Simulation summary

Within r²SCAN+rVV10 and r²SCAN, HgCd4Te5 (R3m) is found to have an effective e33 along the optimum direction of 0.11 C/m², a largest longitudinal piezoelectric charge coefficient of 2.8 pC/N, a largest shear piezoelectric strain coefficient of 4.8 pC/N, a magnitude of the hydrostatic piezoelectric strain constant of 0.0 pC/N, a piezoelectric voltage constant g33 maximized over crystal orientation of 26.7 mV m/N and a max. thickness-mode k² of 0.2 %.